| compound | space group | theory | calculated band gap [eV] |
|---|---|---|---|
| Cs3Mg2HgF9 | P-3m1 | HSE06 | 5.35 |